Computed values

Task: estimate the r2SCAN+rVV10 result for KAu2UI8 [#2].
Answer: cell volume (Z = 1) 486.4 Å³

Task: estimate the MS2 result for AuCl [Fm-3m].
Answer: cell volume (Z = 4) 169.8 Å³

Q: What does MACE-MPA-0 (machine-learned potential) give for KNa3O2 [#74]?
A: The cell volume is 462.0 Å³ and the number of formula units Z is 4.

Q: What does GGA-PBE give for BaB2O3F2 [R32]?
A: The cell volume (hexagonal axes) is 294.0 Å³ and the number of atoms in the cell is 24.

Task: estimate the HSEsol result for K3Tl3SnO8 [#166].
Answer: cell volume (hexagonal axes) 709.6 Å³ and number of formula units Z 3

Task: estimate the GGA-PBEsol result for MnNiCoPd [#99].
Answer: cell volume 49.03 Å³, number of formula units Z 1 and volume per atom 12.26 Å³

Q: What does GGA-PBEsol give for U2N2Te [#139]?
A: The cell volume (Z = 2) is 181.3 Å³.

Q: What does PET-MAD-S 1.6 (machine-learned potential) give for TaVO5 [#10]?
A: The cell volume (14 atoms) is 172.0 Å³.

Q: What does mBEEF give for CaSiTeO6 [#188]?
A: The cell volume is 217.4 Å³ and the number of atoms in the cell is 18.

Q: What does r2SCAN+rVV10 give for Cs3(OH)3·2H2O [#6]?
A: The cell volume is 205.1 Å³ and the number of atoms in the cell is 15.

Q: What does GGA-PBEsol give for AuSi4 [#68]?
A: The cell volume (20 atoms) is 319.5 Å³.

Q: What does r²SCAN give for In3GaO6 [R-3]?
A: The cell volume (hexagonal axes) is 732.0 Å³ and the number of formula units Z is 6.

Task: estimate the r2SCAN+D4 result for NH3Cl2 [#160].
Answer: cell volume (hexagonal axes) 220.0 Å³, number of formula units Z 3 and volume per atom 12.22 Å³

Task: estimate the LDA result for PdAl2 [#225].
Answer: cell volume (12 atoms) 199.2 Å³

Task: estimate the GGA-PBEsol result for TaCoSi [Pnma].
Answer: cell volume (Z = 4) 155.4 Å³

Task: estimate the r²SCAN result for ZrMo2C [Cmmm].
Answer: cell volume (8 atoms) 119.8 Å³